DFT results

Q: What does PBEsol, quasi-harmonic to first order, at constant pressure, with the electrons' part, if any give for CoZr2 (I4/mcm)?
A: The molar heat capacity Cp at 300 K using the PBEsol functional is 75.3 J/(mol K).

Q: What does PBEsol, quasi-harmonic to first order, at constant pressure give for Heusler AlHfPd2?
A: The molar heat capacity Cp at 300 K using the PBEsol functional is 100.0 J/(mol K).

Task: estimate the PBEsol, quasi-harmonic to first order, at constant pressure, with the electrons' part, if any result for AlGa4GeSb4 (I-4).
Answer: molar heat capacity Cp at 300 K using the PBEsol functional 239 J/(mol K)

Q: What does PBEsol, quasi-harmonic to first order, at constant pressure, with the electrons' part, if any give for Al2Hf6Ir (P-62m)?
A: The molar heat capacity Cp at 300 K using the PBEsol functional is 222.3 J/(mol K).

Q: What does PBEsol, quasi-harmonic to first order, at constant pressure, with the electrons' part, if any give for BaTaNbO6 (P3)?
A: The molar heat capacity Cp at 300 K using the PBEsol functional is 172.8 J/(mol K).

Task: estimate the PBEsol, quasi-harmonic to first order, at constant pressure, with the electrons' part, if any result for BaPd5P3 (Cmcm).
Answer: molar heat capacity Cp at 300 K using the PBEsol functional 217.8 J/(mol K)

Q: What does PBEsol, quasi-harmonic to first order, at constant pressure, with the electrons' part, if any give for O6Rb2SrTe2 (R-3)?
A: The molar heat capacity Cp at 300 K using the PBEsol functional is 241 J/(mol K).

Task: estimate the PBEsol, quasi-harmonic to first order, at constant pressure, with the electrons' part, if any result for C3NbZr2 (P-3m1).
Answer: molar heat capacity Cp at 300 K using the PBEsol functional 114.0 J/(mol K)

Q: What does PBEsol, quasi-harmonic to first order, at constant pressure, with the electrons' part, if any give for EuHf3LaN5 (R3m)?
A: The molar heat capacity Cp at 300 K using the PBEsol functional is 209 J/(mol K).

When ZnSe (F-43m) is measured, the heat capacity is 49 J/(mol K) (polycrystal, CVD).
Task: estimate the PBEsol, quasi-harmonic to first order, at constant pressure result for zinc-blende ZnSe (F-43m).
Answer: molar heat capacity Cp at 300 K using the PBEsol functional 47.6 J/(mol K)

Q: What does PBEsol, quasi-harmonic to first order, at constant pressure, with the electrons' part, if any give for BMo2Si3Ti3 (P63/mcm)?
A: The molar heat capacity Cp at 300 K using the PBEsol functional is 192.6 J/(mol K).

Q: What does PBEsol, quasi-harmonic to first order, at constant pressure give for MgN4Ti3 (R-3m)?
A: The molar heat capacity Cp at 300 K using the PBEsol functional is 150.4 J/(mol K).

Q: What does PBEsol, quasi-harmonic to first order, at constant pressure give for AgAsYb (P-62m)?
A: The molar heat capacity Cp at 300 K using the PBEsol functional is 75.9 J/(mol K).

Task: estimate the PBEsol, quasi-harmonic to first order, at constant pressure result for CaTl3 (Pm-3m).
Answer: molar heat capacity Cp at 300 K using the PBEsol functional 105.6 J/(mol K)

Task: estimate the PBEsol, quasi-harmonic to first order, at constant pressure, with the electrons' part, if any result for K6Po2Te (I4/mmm).
Answer: molar heat capacity Cp at 300 K using the PBEsol functional 228.6 J/(mol K)

Task: estimate the PBEsol, quasi-harmonic to first order, at constant pressure, with the electrons' part, if any result for AsMg3Rh4 (Im-3m).
Answer: molar heat capacity Cp at 300 K using the PBEsol functional 188.0 J/(mol K)

Q: What does PBEsol, quasi-harmonic to first order, at constant pressure, with the electrons' part, if any give for AlLa3O (Pm-3m)?
A: The molar heat capacity Cp at 300 K using the PBEsol functional is 120.0 J/(mol K).

Q: What does PBEsol, quasi-harmonic to first order, at constant pressure, with the electrons' part, if any give for Al8Cu4Y (I4/mmm)?
A: The molar heat capacity Cp at 300 K using the PBEsol functional is 304 J/(mol K).

Q: What does PBEsol, quasi-harmonic to first order, at constant pressure give for NiOZr3 (Cmcm)?
A: The molar heat capacity Cp at 300 K using the PBEsol functional is 117.0 J/(mol K).

Task: estimate the PBEsol, quasi-harmonic to first order, at constant pressure, with the electrons' part, if any result for AlGe2Tm2 (P4/mbm).
Answer: molar heat capacity Cp at 300 K using the PBEsol functional 123.0 J/(mol K)

Q: What does PBEsol, quasi-harmonic to first order, at constant pressure, with the electrons' part, if any give for Nd2SbTe (P4/mmm)?
A: The molar heat capacity Cp at 300 K using the PBEsol functional is 100.0 J/(mol K).

Task: estimate the PBEsol, quasi-harmonic to first order, at constant pressure result for P2PmRu2 (I4/mmm).
Answer: molar heat capacity Cp at 300 K using the PBEsol functional 114.5 J/(mol K)

Q: What does PBEsol, quasi-harmonic to first order, at constant pressure, with the electrons' part, if any give for skutterudite Ru4Sb12Sr?
A: The molar heat capacity Cp at 300 K using the PBEsol functional is 418 J/(mol K).

Q: What does PBEsol, quasi-harmonic to first order, at constant pressure, with the electrons' part, if any give for Ga4LiYb (P-6m2)?
A: The molar heat capacity Cp at 300 K using the PBEsol functional is 147.0 J/(mol K).